We ran r2SCAN meta-GGA on Co$_{2}$HfIr (P4/mmm, no. 123) and found that its imaginary part of the interband dielectric function at 0.5 eV is 26, its imaginary part of the interband dielectric function at 0.75 eV is 27, its imaginary part of the interband dielectric function at 1 eV is 34, its imaginary part of the interband dielectric function at 1.25 eV is 37, its imaginary part of the interband dielectric function at 1.5 eV is 30 and its imaginary part of the interband dielectric function at 2 eV is 31.

We ran r2SCAN meta-GGA on CSTi$_{3}$ (Cmcm, no. 63) and found that its imaginary part of the interband dielectric function at 3 eV is 12 and its imaginary part of the interband dielectric function at 5 eV is 9.1.

We ran r2SCAN meta-GGA on Co$_{5}$Zn (P$\bar{6}$2m, no. 189) and found that its imaginary part of the interband dielectric function at 3 eV is 15 and its imaginary part of the interband dielectric function at 5 eV is 4.6.

When Au$_{2}$Ga$_{2}$YZn (P$\bar{3}$m1, no. 164) is calculated with r2SCAN meta-GGA, the imaginary part of the interband dielectric function at 0.5 eV is 57, the imaginary part of the interband dielectric function at 0.75 eV is 40, the imaginary part of the interband dielectric function at 1 eV is 27, the imaginary part of the interband dielectric function at 1.25 eV is 29, the imaginary part of the interband dielectric function at 1.5 eV is 26 and the imaginary part of the interband dielectric function at 2 eV is 14.

When Au$_{2}$Ga$_{4}$SrY (Amm2, no. 38) is calculated with r2SCAN meta-GGA, the imaginary part of the interband dielectric function at 3 eV is 16 and the imaginary part of the interband dielectric function at 5 eV is 6.2.

When Se$_{5}$Sn$_{6}$Te (C2/m, no. 12) is calculated with r2SCAN+rVV10, the imaginary part of the interband dielectric function at 0.5 eV is 18, the imaginary part of the interband dielectric function at 0.75 eV is 18, the imaginary part of the interband dielectric function at 1 eV is 25, the imaginary part of the interband dielectric function at 1.25 eV is 30, the imaginary part of the interband dielectric function at 1.5 eV is 37 and the imaginary part of the interband dielectric function at 2 eV is 44.

We ran r2SCAN+rVV10 on Bi$_{2}$InZr$_{2}$ (P4/mbm, no. 127) and found that its imaginary part of the interband dielectric function at 0.5 eV is 55, its imaginary part of the interband dielectric function at 0.75 eV is 27, its imaginary part of the interband dielectric function at 1 eV is 18, its imaginary part of the interband dielectric function at 1.25 eV is 22, its imaginary part of the interband dielectric function at 1.5 eV is 25 and its imaginary part of the interband dielectric function at 2 eV is 22.

We ran r2SCAN meta-GGA on Ca$_{2}$Rh (Fm$\bar{3}$m, no. 225) and found that its imaginary part of the interband dielectric function at 0.5 eV is 0.07, its imaginary part of the interband dielectric function at 0.75 eV is 1.4, its imaginary part of the interband dielectric function at 1 eV is 6.1, its imaginary part of the interband dielectric function at 1.25 eV is 13, its imaginary part of the interband dielectric function at 1.5 eV is 31 and its imaginary part of the interband dielectric function at 2 eV is 15.